Calculated properties

monoclinic AsSeI (P2$_{1}$/c, No. 14) was studied in r2SCAN+rVV10, where its hull distance equals 0.0 meV/atom, its cohesive energy of the solid equals 2.59 eV/atom, its mass density equals 5.18 g/cm3 and its SOC-corrected formation energy equals -0.181 eV/atom.
Within r2SCAN+rVV10, triclinic C$_{24}$H$_{22}$ClNO$_{3}$ (P1, No. 1) is found to have a hull distance of 228 meV/atom, a cohesive energy of the solid of 5.04 eV/atom and a mass density of 1.42 g/cm3.
hexagonal MoCrSe$_{2}$S$_{2}$ (P$\bar{6}$m2, No. 187) was studied in r2SCAN+rVV10, where its hull distance equals 89 meV/atom, its cohesive energy of the solid equals 4.31 eV/atom and its mass density equals 5.39 g/cm3.
Within DFT-r2SCAN, La2P4O13 (C2221) is found to have a hull distance of 20 meV/atom, a cohesive energy of the solid of 5.96 eV/atom and a mass density of 3.44 g/cm3.
InGaAl2Cl8 (P-3m1) was studied in r2SCAN+rVV10, where its hull distance equals 76 meV/atom, its cohesive energy of the solid equals 3.48 eV/atom and its mass density equals 2.16 g/cm3.
KNaCdSnS4 (I-4) was studied in r2SCAN+rVV10, where its hull distance equals 11 meV/atom, its cohesive energy of the solid equals 3.39 eV/atom, its mass density equals 3.37 g/cm3 and its SOC-corrected formation energy equals -0.998 eV/atom.
CuMn5Br12 (C2/m) was studied in r2SCAN+U+rVV10, where its hull distance equals 14 meV/atom and its mass density equals 4.54 g/cm3.
Within r2SCAN+U+rVV10, monoclinic NpMnNa$_{2}$Cl$_{8}$ (P2/m, No. 10) is found to have a hull distance of 34 meV/atom, a mass density of 3.34 g/cm3 and a SOC-corrected formation energy of -1.959 eV/atom.
trigonal TaTlKCl$_{6}$ (P$\bar{3}$1c, No. 163) was studied in r2SCAN+rVV10, where its hull distance equals 73 meV/atom, its cohesive energy of the solid equals 3.81 eV/atom, its mass density equals 3.89 g/cm3 and its SOC-corrected formation energy equals -1.627 eV/atom.
Within DFT-r2SCAN, Bi2MgTiO6 (P21/c) is found to have a hull distance of 33 meV/atom, a cohesive energy of the solid of 5.03 eV/atom, a mass density of 8.08 g/cm3 and a SOC-corrected formation energy of -2.133 eV/atom.
Within r2SCAN+U, rhombohedral UNa$_{2}$KBr$_{6}$ (R3, No. 146) is found to have a hull distance of 30 meV/atom and a mass density of 3.87 g/cm3.
monoclinic Bi$_{14}$O$_{24}$S (Cm, No. 8) was studied in DFT-r2SCAN, where its hull distance equals 0.0 meV/atom, its cohesive energy of the solid equals 3.98 eV/atom, its mass density equals 8.47 g/cm3 and its SOC-corrected formation energy equals -1.180 eV/atom.